{"formula": "Li3PSSe3", "sg": "Cm, #8", "xc": "HSE06", "formation energy [eV per atom]": -0.91}